Computed values

AlGaSe3 in Pmm2, no. 25, (1,1) superlattice; DFT-HSE06; mean Al–neighbor distance (4 nearest neighbors) 2.408 Å